Computed values

compound & symmetry & functional & result \\
\hline
Sc4CSb2 & I4/mmm & r2SCAN & unit cell volume 293.0 Å³; number of formula units Z 2 \\
CuFe2S6 & Pmn2_1 & PBE & unit cell volume 264.1 Å³; number of atoms in the cell 18 \\
orthorhombic CaHfO3 & - & HSE06 & unit cell volume (Z = 4) 254.4 Å³ \\
BaAl2Si2 & I4/mmm & r2SCAN & unit cell volume (Z = 2) 230.1 Å³ \\
TlF3 & Im-3 & r2SCAN & unit cell volume (Z = 8) 560.0 Å³ \\
AuCu3-type TmIn3 & - & RPBE & unit cell volume 102.8 Å³; number of atoms in the cell 4 \\
Mg4PtBi & C2/c & r2SCAN & unit cell volume (24 atoms) 553.9 Å³; volume per atom 23.08 Å³ \\
CdSnS2 & P4mm & rev-vdW-DF2 & unit cell volume (4 atoms) 96.87 Å³ \\
Cu2ZnSiO4 & P-3m1 & MACE-MPA-0 (machine-learned potential) & unit cell volume (8 atoms) 87.07 Å³ \\
Ti6Ge & R-3m & r2SCAN & unit cell volume (hexagonal axes) 358.7 Å³; number of atoms in the cell 21 \\
galena (PbS) & Fm-3m & PBEsol & unit cell volume (8 atoms) 205.7 Å³; volume per atom 25.72 Å³ \\
Re4P & P6_3/mmc & PBE & unit cell volume (10 atoms) 144.3 Å³ \\
ErAu4 & I4/m & r2SCAN & unit cell volume (Z = 2) 187.8 Å³ \\
Pt2CoNi2Al5 & C2/m & PET-OMat-S (machine-learned potential) & unit cell volume (20 atoms) 262.8 Å³ \\
β-Zn2P2O7 & C2/m & r2SCAN & unit cell volume (22 atoms) 236.1 Å³ \\
RbBiO2 & C2/c & r²SCAN+rVV10 & unit cell volume (Z = 4) 327.7 Å³ \\